Computed values

rhombohedral Cu2Mo3O12 (R-3c), bands: r2scan by r²SCAN => width W of the frontier d bands 0.51 eV, strongest hopping in the frontier d bands 0.092 eV, spread of the frontier d orbitals' levels 0.00 eV